First-principles data

DFT-PBEsol predicts that MgZnGe2O6 (#146) has a volume of the conventional unit cell (hexagonal axes, 30 atoms) of 295.7 Å³. DFT-PBEsol predicts that Al6Sb5As (#189) has a volume of the conventional unit cell of 267.2 Å³ and a number of formula units Z of 1. DFT-r2SCAN predicts that SrCuSb (P4/nmm) has a volume of the conventional unit cell (6 atoms) of 154.0 Å³. DFT-r2SCAN gives Pt6InAs (P4/mmm) a volume of the conventional unit cell (8 atoms) of 127.1 Å³ and a volume per atom of 15.89 Å³. DFT-r2SCAN gives Tl3MnO4 (#173) a volume of the conventional unit cell of 334.7 Å³ and a number of formula units Z of 2. DFT-r2SCAN gives Te2O5 (#4) a volume of the conventional unit cell of 198.2 Å³ and a number of atoms in the cell of 14. PET-OMat-S (machine-learned potential) gives BaNi2As2 (#12) a volume of the conventional unit cell (10 atoms) of 203.6 Å³ and a volume per atom of 20.36 Å³. PET-OMat-S (machine-learned potential) gives CaY2Pt3 (#123) a volume of the conventional unit cell of 129.7 Å³ and a number of formula units Z of 1.